DFT-r2SCAN gives Ge 3d core-level photoemission in BGO (Bi4Ge3O12) (reference: germanium, in space group 227) a core-level binding energy referenced to the VBM of 28.51 eV, a core-level ΔE_b of -0.85 eV, an initial-state CLS of -1.77 eV and a core-level shift due to final-state effects of 0.92 eV.